At the DFT-PBEsol level, Fe<sub>6</sub>CoPt<sub>2</sub>Ni [P4mm] shows a unit-cell volume of 120.1 Å³ and a number of formula units Z of 1.
At the DFT-r2SCAN level, Fe<sub>3</sub>GaGe<sub>2</sub> [P6/mmm] shows a unit-cell volume of 87.18 Å³ and a number of atoms in the cell of 6.